| compound | symmetry | theory | abs(ms) on Cm (SOC) [Bohr magnetons] |
|---|---|---|---|
| CmSbO4 | P21/c, #14 | r2SCAN meta-GGA | 6.18 |